## Cu6TaNbSe8 (space group F-43m), Mg on Cu's site, in the growth that favours it most
r2SCAN with HSE06 band edges results
remark: further charges may be stable
formation energy with Fermi level at valence band top (charge +1): 0.33 eV
formation energy with Fermi level at valence band top (charge 0): 1.75 eV
formation energy with Fermi level at valence band top (charge -1): 4.67 eV

## Cu2CdSnTe4 (space group I-42m), Cu on Cd's site, in the growth that favours it most
r2SCAN+rVV10 with HSE06 band edges results
formation energy with Fermi level at valence band top (charge 0): 0.39 eV
formation energy with Fermi level at valence band top (charge -1): 0.43 eV

## ScSbSe3 (space group P21/m), N on Se's site, site 2e at 0.78 0.25 0.51, in the growth that favours it most
r2SCAN+rVV10 with HSE06 band edges results
formation energy with Fermi level at valence band top (charge 0): 2.03 eV
formation energy with Fermi level at valence band top (charge -1): 2.06 eV

## Y2O2(O2) (space group C2/m), Cl on O's site, site 4i at 0.41 0 0.56, in equilibrium with the phases into which the crystal would decompose
r2SCAN with HSE06 band edges results
formation energy with Fermi level at valence band top (charge +1): 1.60 eV
formation energy with Fermi level at valence band top (charge 0): 3.68 eV
formation energy with Fermi level at valence band top (charge -1): 6.29 eV